DFT results

| crystal | space group | theory | conventional cell volume [Å³] | number of atoms in the cell |
|---|---|---|---|---|
| Sn6Cu5Au | P-31m | DFT (PBEsol) | 228.3 | 12 |